Calculated properties

According to r2SCAN, Fe2IrGa (#123) has an energy above hull of 36 meV/atom, a cohesive energy of 5.07 eV/atom, a states at Fermi level of 0.48 per eV per atom, an unenhanced Sommerfeld coefficient of 4.48 mJ/(mol K²), a density of 11.79 g/cm³ and a formation energy with spin-orbit coupling of -0.240 eV/atom.
According to r2SCAN, CaCu2Ga2 (P4/nmm) has an energy above hull of 22 meV/atom, a cohesive energy of 3.45 eV/atom, a states at Fermi level of 0.43 per eV per atom, an unenhanced Sommerfeld coefficient of 5.10 mJ/(mol K²) and a density of 5.85 g/cm³.
At the r2SCAN level, Zr2TiN2 (#12) shows an energy above hull of 9 meV/atom, a cohesive energy of 6.77 eV/atom, a states at Fermi level of 0.35 per eV per atom, an unenhanced Sommerfeld coefficient of 4.10 mJ/(mol K²) and a density of 6.36 g/cm³.
According to r2SCAN, Ti5AgZn6 (#71) has an energy above hull of 65 meV/atom, a cohesive energy of 3.11 eV/atom, a states at Fermi level of 0.53 per eV per atom, an unenhanced Sommerfeld coefficient of 15.0 mJ/(mol K²) and a density of 6.63 g/cm³.
According to r2SCAN, MgCoGa5 (#123) has an energy above hull of 68 meV/atom, a cohesive energy of 3.05 eV/atom, a states at Fermi level of 0.39 per eV per atom, an unenhanced Sommerfeld coefficient of 6.51 mJ/(mol K²) and a density of 6.41 g/cm³.
At the r2SCAN level, Ba2Pd6AlSn (#12) shows an energy above hull of 92 meV/atom, a cohesive energy of 4.21 eV/atom, a states at Fermi level of 0.34 per eV per atom, an unenhanced Sommerfeld coefficient of 8.1 mJ/(mol K²), a density of 7.64 g/cm³ and a formation energy with spin-orbit coupling of -0.649 eV/atom.
At the r2SCAN level, SrCa10Ag3 (#225) shows an energy above hull of 46 meV/atom, a cohesive energy of 2.34 eV/atom, a states at Fermi level of 0.84 per eV per atom, an unenhanced Sommerfeld coefficient of 27.6 mJ/(mol K²) and a density of 2.56 g/cm³.
At the r2SCAN level, LaRhH2 (#123) shows an energy above hull of 31 meV/atom, a cohesive energy of 4.16 eV/atom, a states at Fermi level of 0.35 per eV per atom, an unenhanced Sommerfeld coefficient of 3.32 mJ/(mol K²) and a density of 7.71 g/cm³.
At the r2SCAN level, VPtB (#63) shows an energy above hull of 38 meV/atom, a cohesive energy of 6.18 eV/atom, a states at Fermi level of 0.58 per eV per atom, an unenhanced Sommerfeld coefficient of 4.08 mJ/(mol K²), a density of 12.7 g/cm³ and a formation energy with spin-orbit coupling of -0.661 eV/atom.
At the r2SCAN level, FeIr2Zn (#123) shows an energy above hull of 10 meV/atom, a cohesive energy of 5.33 eV/atom, a states at Fermi level of 0.25 per eV per atom, an unenhanced Sommerfeld coefficient of 2.36 mJ/(mol K²), a density of 15.53 g/cm³ and a formation energy with spin-orbit coupling of -0.214 eV/atom.
At the r2SCAN level, TmHg3 (#194) (remark: 4f levels left out) shows an energy above hull of 0.0 meV/atom, a states at Fermi level of 0.43 per eV per atom, an unenhanced Sommerfeld coefficient of 4.08 mJ/(mol K²), a density of 14.11 g/cm³ and a formation energy with spin-orbit coupling of -0.408 eV/atom.
According to r2SCAN, Au2GaSn8 (#12) has an energy above hull of 126 meV/atom, a cohesive energy of 3.20 eV/atom, a states at Fermi level of 0.40 per eV per atom, an unenhanced Sommerfeld coefficient of 10.2 mJ/(mol K²), a density of 8.16 g/cm³ and a formation energy with spin-orbit coupling of 0.052 eV/atom.
At the r2SCAN level, YMnAl11 (#12) shows an energy above hull of 37 meV/atom, a cohesive energy of 3.78 eV/atom, a states at Fermi level of 0.40 per eV per atom, an unenhanced Sommerfeld coefficient of 12.2 mJ/(mol K²) and a density of 3.38 g/cm³.
According to r²SCAN+rVV10, Na2PuSnSe4 (#10) has an energy above hull of 26 meV/atom, a cohesive energy of 3.80 eV/atom, a states at Fermi level of 0.29 per eV per atom, an unenhanced Sommerfeld coefficient of 5.52 mJ/(mol K²), a density of 5.85 g/cm³ and a formation energy with spin-orbit coupling of -1.261 eV/atom.
At the r2SCAN level, LaC8 (#191) shows an energy above hull of 47 meV/atom, a cohesive energy of 7.28 eV/atom, a states at Fermi level of 0.16 per eV per atom, an unenhanced Sommerfeld coefficient of 3.51 mJ/(mol K²) and a density of 3.84 g/cm³.
At the r2SCAN level, Sc2SbS (#166) shows an energy above hull of 75 meV/atom, a cohesive energy of 4.94 eV/atom, a states at Fermi level of 0.47 per eV per atom, an unenhanced Sommerfeld coefficient of 4.40 mJ/(mol K²), a density of 4.75 g/cm³ and a formation energy with spin-orbit coupling of -1.556 eV/atom.
At the r²SCAN+rVV10 level, Cs3PaPu2Se6 (#12) shows an energy above hull of 0.0 meV/atom, a cohesive energy of 4.50 eV/atom, a states at Fermi level of 0.83 per eV per atom, an unenhanced Sommerfeld coefficient of 23.3 mJ/(mol K²), a density of 6.52 g/cm³ and a formation energy with spin-orbit coupling of -1.737 eV/atom.
At the r2SCAN level, ScAu2Sn (#63) shows an energy above hull of 84 meV/atom, a cohesive energy of 4.13 eV/atom, a states at Fermi level of 0.27 per eV per atom, an unenhanced Sommerfeld coefficient of 2.48 mJ/(mol K²), a density of 11.34 g/cm³ and a formation energy with spin-orbit coupling of -0.614 eV/atom.
According to r2SCAN, Zr5NbRu4 (P4/mmm) has an energy above hull of 26 meV/atom, a cohesive energy of 6.56 eV/atom, a states at Fermi level of 0.45 per eV per atom, an unenhanced Sommerfeld coefficient of 10.7 mJ/(mol K²) and a density of 8.83 g/cm³.
At the r2SCAN level, ordered Sr3Mg1.5Zn0.5 (#11) shows an energy above hull of 56 meV/atom, a cohesive energy of 1.77 eV/atom, a states at Fermi level of 0.91 per eV per atom, an unenhanced Sommerfeld coefficient of 10.70 mJ/(mol K²) and a density of 2.84 g/cm³.
At the r2SCAN level, VW3Cr2B4 (#38) shows an energy above hull of 0.0 meV/atom, a cohesive energy of 6.50 eV/atom, a states at Fermi level of 0.44 per eV per atom, an unenhanced Sommerfeld coefficient of 10.4 mJ/(mol K²), a density of 12.12 g/cm³ and a formation energy with spin-orbit coupling of -0.459 eV/atom.
At the r2SCAN level, Y2Pt6ZnB (#166) shows an energy above hull of 53 meV/atom, a cohesive energy of 5.95 eV/atom, a states at Fermi level of 0.34 per eV per atom, an unenhanced Sommerfeld coefficient of 8.1 mJ/(mol K²), a density of 13.52 g/cm³ and a formation energy with spin-orbit coupling of -0.920 eV/atom.
At the r2SCAN level, Ba4Ca5 (#139) shows an energy above hull of 34 meV/atom, a cohesive energy of 2.03 eV/atom, a states at Fermi level of 1.21 per eV per atom, an unenhanced Sommerfeld coefficient of 25.65 mJ/(mol K²) and a density of 2.60 g/cm³.
At the r2SCAN level, MnFe4Pd15 (#123) shows an energy above hull of 1 meV/atom, a cohesive energy of 4.37 eV/atom, a states at Fermi level of 0.53 per eV per atom, an unenhanced Sommerfeld coefficient of 25.0 mJ/(mol K²) and a density of 10.76 g/cm³.
At the r2SCAN level, SrAg6In2 (P4/mmm) shows an energy above hull of 55 meV/atom, a cohesive energy of 2.80 eV/atom, a states at Fermi level of 0.38 per eV per atom, an unenhanced Sommerfeld coefficient of 8.01 mJ/(mol K²) and a density of 8.09 g/cm³.
At the r2SCAN level, ScNb (#11) shows an energy above hull of 105 meV/atom, a cohesive energy of 5.12 eV/atom, a states at Fermi level of 0.58 per eV per atom, an unenhanced Sommerfeld coefficient of 2.74 mJ/(mol K²) and a density of 5.54 g/cm³.
According to r2SCAN, TmCoSi (#62) has an energy above hull of 9 meV/atom, a states at Fermi level of 0.63 per eV per atom, an unenhanced Sommerfeld coefficient of 4.47 mJ/(mol K²), a density of 8.85 g/cm³ and a net moment without 4f moments of 0.00 μB per formula unit.
According to r2SCAN, La2Pd3Sn4Ge (#115) has an energy above hull of 63 meV/atom, a cohesive energy of 4.45 eV/atom, a states at Fermi level of 0.46 per eV per atom, an unenhanced Sommerfeld coefficient of 10.9 mJ/(mol K²), a density of 8.19 g/cm³ and a formation energy with spin-orbit coupling of -0.734 eV/atom.
According to r2SCAN, NiRh6Ga (#12) has an energy above hull of 44 meV/atom, a cohesive energy of 5.18 eV/atom, a states at Fermi level of 0.90 per eV per atom, an unenhanced Sommerfeld coefficient of 17.04 mJ/(mol K²) and a density of 11.55 g/cm³.
According to r2SCAN, Ni4AlGe3 (#8) has an energy above hull of 51 meV/atom, a cohesive energy of 4.55 eV/atom, a states at Fermi level of 0.46 per eV per atom, an unenhanced Sommerfeld coefficient of 8.64 mJ/(mol K²) and a density of 7.57 g/cm³.
At the r2SCAN level, Ba4In2P (I4/mmm) shows an energy above hull of 95 meV/atom, a cohesive energy of 3.02 eV/atom, a states at Fermi level of 0.58 per eV per atom, an unenhanced Sommerfeld coefficient of 9.66 mJ/(mol K²) and a density of 5.01 g/cm³.
According to r2SCAN, Fe2Ni3Zn (#123) has an energy above hull of 19 meV/atom, a cohesive energy of 4.26 eV/atom, a states at Fermi level of 0.48 per eV per atom, an unenhanced Sommerfeld coefficient of 6.78 mJ/(mol K²) and a density of 8.64 g/cm³.